Computed values

* tetragonal TcMn$_4$Os$_5$ intermetallic (P4/mmm, no. 123), double counting: fixed, kelvin: 600: PBEsol+DMFT at 600 K with a fixed double counting, paramagnetic DMFT-calculated electronic gap of the paramagnet 0.0 eV, ratio of the DMFT effective mass to the band mass 1.92, linear specific-heat coefficient γ (DMFT, per f.u.) 62.5 mJ/(mol K²), largest persistent on-site moment along one axis in the paramagnetic DMFT solution 1.08 μ_B, largest instantaneous local magnetic moment along one axis from DMFT 2.29 μ_B
* tetragonal MnCo$_5$Al$_2$ intermetallic (I4/mmm, no. 139), double counting: fixed, kelvin: 600: r2SCAN+DMFT at 600 K with a fixed double counting, paramagnetic DMFT-calculated electronic gap of the paramagnet 0.0 eV, largest persistent on-site moment along one axis in the paramagnetic DMFT solution 3.16 μ_B, largest instantaneous local magnetic moment along one axis from DMFT 3.42 μ_B
* hexagonal ZrMn$_6$GaSn$_5$ intermetallic (P$\bar{6}$m2, no. 187): r2SCAN+DMFT at 600 K with a fixed double counting, paramagnetic DMFT-calculated electronic gap of the paramagnet 0.0 eV, largest instantaneous local magnetic moment along one axis from DMFT 3.14 μ_B, local magnetic moment at long times in dynamical mean-field theory 2.73 μ_B
* hexagonal Ni$_3$Pd intermetallic (P6$_3$/mmc, no. 194), double counting: fixed, bands: r2scan, kelvin: 600: r2SCAN+DMFT at 600 K with a fixed double counting, paramagnetic DMFT-calculated electronic gap of the paramagnet 0.0 eV, largest persistent on-site moment along one axis in the paramagnetic DMFT solution 0.39 μ_B, largest instantaneous local magnetic moment along one axis from DMFT 1.03 μ_B